Simulation summary

1. Ti5B2Se in I4/mcm: r²SCAN free-carrier plasma frequency 2.01 eV, Fermi-surface rms average of v_F 1.76 ×10⁵ m/s, product of resistivity and mean free path 24.0 ×10⁻¹⁶ Ω m², smallest intraband plasma frequency 1.74 eV, Drude plasma energy (maximum over directions) 2.13 eV, ρλ product along the best axis 21.7 ×10⁻¹⁶ Ω m²
2. fcc Co: GW (G0W0@PBEsol) DOS near E_F (about ±0.2 eV) 1.122 states/eV per atom, spin polarization near the Fermi level -70.71 %